Pd$_{12}$AlSn$_3$ (space group P4/mmm); r²SCAN; avg. Im ε$_{inter}$ for λ from 800 to 2500 nm: 40